Computed values

HfVSi2O7 [C2], at 3 GPa | SCAN | maximum local spin moment 2.636 μ_B
YCuMg30O32 [P4/mmm] | r²SCAN | volume per atom 9.5 Å3/atom
Li5CaLaTe2 [P4/nmm] | r2SCAN, for the best-conducting or the mean polarisation | energy of the first plasmon for the polarisation of highest conductivity or averaged over polarisations 2.50 eV
C30H37NO6 [P1] | r2SCAN+rVV10 | energy above hull (E_hull) 168 meV/atom | cohesive energy per atom 4.80 eV atom⁻¹ | density ρ 1.40 g cm⁻³
Na3Bi2ScSe6 [C2/m] | r2SCAN shifted to the HSE06 gap + spin-orbit coupling | refractive index n for 589 nm light polarised normal to (001) 3.44 | refractive index along the a axis at 589 nm 4.90 | real part of the refractive index for E ∥ b at 589 nm 5.02
GdLu7Mo12O48 [P1] | r²SCAN | bulk modulus B 84 GPa
Si8C8H3 [P63] | HSE06 | computed minimum direct band gap 3.72 eV
Ba2CaWO6 [I4/m], barium vacancy defect | r2SCAN with HSE06 band edges (remark: further charges may be stable) | ZPL position for electron capture by a center of charge -1 3.11 eV | Franck–Condon relaxation energy on electron trapping by the -1 charge state 1.34 eV | mean energy of the phonons coupled to electron capture by a center of charge -1 51 meV | lower bound on the HR factor for electron capture at charge -1 26.3 | classical barrier for electron capture by multiphonon emission at a center of charge -1 0.58 eV | PL band maximum ħω_max for radiative capture of a CBM electron in charge state -1 1.77 eV
Li2PbHgF8 [C2/m] | r2SCAN + spin-orbit coupling | valence-band spin splitting 0.00 meV | linear spin-splitting coefficient for holes 0.00 eV Å | energy separation of the spin-split conduction bands 0.00 meV | CB spin-splitting coefficient α 0.00 eV Å
ZrTi3Sb2P2 [P3m1] | r²SCAN | Fermi-level density of states 0.32 per eV per atom
Sc8P3NS3 [R-3m] | r²SCAN | computed band gap 0.00 eV
filled skutterudite TbRu4P12 | r²SCAN | CIE 1976 lightness 72 | a* coordinate in CIELAB color space 1 | yellowness (b*) 1 | C*ab 1
Y2ScPt2 [P4/mbm] | r²SCAN | intraband plasma frequency 2.53 eV | rms Fermi velocity ⟨v_F²⟩^(1/2) 3.23 ×10⁵ m/s | bulk resistivity × electron mean free path 26.9 ×10⁻¹⁶ Ω m² | lowest plasma frequency ωp 2.28 eV | largest principal plasma frequency 2.97 eV | electrical resistivity times electron mean free path (ρ·λ) for transport along the best axis 18.1 ×10⁻¹⁶ Ω m²
Y3Se2 [P-3m1] | r2SCAN+rVV10 | volume-normalised absorption cross-section of a small spherical particle in water over 400–700 nm 36 μm²/μm³ | volume-normalised absorption cross-section of a small spherical particle in water over 700–1350 nm 7.6 μm²/μm³
ZnGeAsP [I212121] | Boltzmann equation in r2SCAN | fraction of the phonon thermal conductivity carried by interband tunneling at room temperature (r2SCAN BTE) 0.43 % | κph anisotropy ratio (max/min, 300 K, r2SCAN-BTE) 1.05 | worst-direction phonon thermal conductivity kph at room temperature (Boltzmann transport, r2SCAN) 22.05 W m-1 K-1 | mean phonon Γ/ω at room temperature (r2SCAN BTE) 0.74 % | directionally averaged lattice thermal conductivity κL at room temperature from the r2SCAN phonon BTE 22.42 W m-1 K-1 | r2SCAN orientationally averaged lattice thermal conductivity κ_lat for 20 nm grains at room temperature 3.47 W m-1 K-1
LuSb2O4I [P4/mmm] | r²SCAN | nearest-neighbour bond length d(Sb–O) 2.16 Å | nearest-neighbour bond length d(Lu–O) 2.33 Å | nearest-neighbour bond length d(Sb–I) 3.56 Å
VGe2 [I4/mmm] | r²SCAN | net magnetic moment μ 0.00 μB per atom
Pr5Bi4Te [I4/m] | r²SCAN | minimum plasma energy over polarizations 3.03 eV | plasma frequency anisotropy ωp,mid/ωp,max along the principal axes 0.98 | solar absorption efficiency of a flat surface 61 % | daylight transmittance at a film thickness of 10 nm 34 % | localized surface plasmon resonance quality factor −ε1/ε2 at 633 nm 0.00 | power reflection coefficient at 633 nm 40 %
La2BiNF [I-4m2] | r²SCAN | Fermi-level density of states 0.17 per eV per atom
Fr2NaTlF6 [Fm-3m] | r²SCAN | Pugh's ductility index (B/G) 1.96 | speed of sound (longitudinal) 3.03 km/s | vt 1.67 km/s | Debye sound velocity vD 1.86 km/s | ΘD 208 K | minimum lattice thermal conductivity κ_min 0.50 W m-1 K-1
ScZn2 [P6/mmm] | HSE06 | volume per atom 17.6 Å3/atom
La2Np2O7 [Fd-3m] | r²SCAN | Np local moment 2.61 μ_B
BaGaUO5 [C2/c] | HSE06 | computed minimum direct band gap 3.91 eV
LaAu4In3 [R-3m] | r²SCAN | computed E_gap with SO coupling 0.00 eV
Th2CuC2 [I4/mmm] | r²SCAN | net magnetic moment μ 0.00 μB per atom
MgCdS2 [R3m] | r²SCAN | effective hole mass parallel to the ab plane 0.70 m_0 | mh* along c 5.7 m_0
NiRuRh [C2/m] | r²SCAN | shortest Ru–Ru distance 2.56 Å | nearest-neighbour bond length d(Ni–Ru) 2.58 Å | shortest Rh–Rh distance 2.60 Å
V5MoGe2 [P-4m2] | r²SCAN | CIE 1976 lightness 82 | a* coordinate in CIELAB color space -1 | yellowness (b*) 2 | C*ab 2
layered hexagonal MgMoN2 (0001) surface, terminated by half a layer of Mg, with N beneath | r²SCAN | surface energy per unit area 2.72 J/m²
HfFeNi4 [F-43m] | r²SCAN | density ρ 10.5 g cm⁻³
P63/mmc InGaO3(0001) on P-3m1 MgBr2(0001) | r2SCAN+rVV10 with HSE06 band edges | hole barrier from InGaO3 into MgBr2 0.00140 eV | electron barrier from MgBr2 into InGaO3 -2.16 eV
NaAg2AlF6 [Fm-3m] | PBEsol | hole effective mass (harmonic mean over directions) 3.324 m_0